At the MACE-MPA-0 (machine-learned potential) level, Pd8AgGe2 in C2/m shows a wavenumber of the lowest-lying optical phonon at the Brillouin zone centre (negative if imaginary) of 58.42 cm⁻¹.
According to r2SCAN, C16 Zr2Ni in I4/mcm has a wavenumber of the lowest-lying optical phonon at the Brillouin zone centre (negative if imaginary) of 122.8 cm⁻¹.
According to r2SCAN, intermetallic WPd3 in P63/mmc, hexagonal (with the lattice vectors of WRh3) has a wavenumber of the lowest-lying optical phonon at the Brillouin zone centre (negative if imaginary) of 97.35 cm⁻¹.
According to r2SCAN, lead tungsten fluoride (PbWF6) in R-3, rhombohedral has a wavenumber of the lowest-lying optical phonon at the Brillouin zone centre (negative if imaginary) of 70.50 cm⁻¹.
At the PET-OMat-S (machine-learned potential) level, TiNbMoZn in P4mm (-3% uniaxial strain along [001], other dimensions held) shows a wavenumber of the lowest-lying optical phonon at the Brillouin zone centre (negative if imaginary) of 143.2 cm⁻¹.
According to r2SCAN, sodium molybdenum aluminum fluoride (NaMoAl2F6) in Fm-3m, cubic has a wavenumber of the lowest-lying optical phonon at the Brillouin zone centre (negative if imaginary) of -137.2 cm⁻¹.
At the r2SCAN level, ZnCoSr2O2Se2 in P3m1, trigonal (-1% [11-20] uniaxial strain) (remark: not the ground state) shows a wavenumber of the lowest-lying optical phonon at the Brillouin zone centre (negative if imaginary) of 57.43 cm⁻¹.
According to LDA+SOC, intermetallic IrRhCdPb in F-43m, cubic has a wavenumber of the lowest-lying optical phonon at the Brillouin zone centre (negative if imaginary) of 108.7 cm⁻¹.